First-principles data

DFT-r2SCAN run on zirconium niobium molybdenum carbide (Zr6NbMoC8) in C2/m, neutral Zr vacancy (V_Zr) (site 2 of 3), 48-atom cell, from the pure elements finished: E_form = 9.12 eV
DFT-HSE06 run on ruthenium nickel silicide (RuNi3Si4) in R3, neutral O at an interstitial site (O_i), 32-atom cell, from the pure elements (remark: doubtful: it includes the strain energy of another functional's geometry) finished: E_form = -0.54 eV
DFT-r2SCAN run on P-AlCTi3, neutral Ti vacancy (V_Ti), Ti-rich finished: E_form = 2.97 eV
r²SCAN+rVV10 run on AcTe in Fm-3m, neutral Te vacancy, Te-rich finished: E_form = 4.33 eV
DFT-PBEsol run on palladium silver selenide (Pd3AgSe6) in R3, neutral antisite Se on the Pd sublattice (Se_Pd) (site 2 of 3), 40-atom cell, from the pure elements (remark: doubtful) finished: E_form = 1.63 eV
DFT-r2SCAN run on strontium ruthenium germanide (SrRuGe3) in P6_3/mmc, neutral Sr vacancy (V_Sr), 30-atom cell, from the pure elements finished: E_form = 3.02 eV
DFT-HSE06 run on Cl5Fr2STa in I4mm, neutral interstitial Cl (Cl_i), 36-atom cell, from the pure elements (remark: doubtful: it includes the strain energy of another functional's geometry) finished: E_form = 2.41 eV
DFT-r2SCAN run on RbBF4 (rubidium tetrafluoroborate) in Pnma, neutral F vacancy (V_F), site 8d at 0.08 0.04 0.81, F-rich finished: E_form = 6.67 eV
MS-B86bl run on Sc2RhGa8 intermetallic in P4/mmm, neutral Ga vacancy (V_Ga) (site 1 of 3), 33-atom cell, from the pure elements (remark: doubtful: it includes the strain energy of another functional's geometry) finished: E_form = 0.86 eV
DFT-HSE06 run on Ag2HgBr4 (silver tetrabromomercurate) in I-42m, neutral Ar at an interstitial site (Ar_i), 35-atom cell, from the pure elements (remark: doubtful: it includes the strain energy of another functional's geometry) finished: E_form = 0.98 eV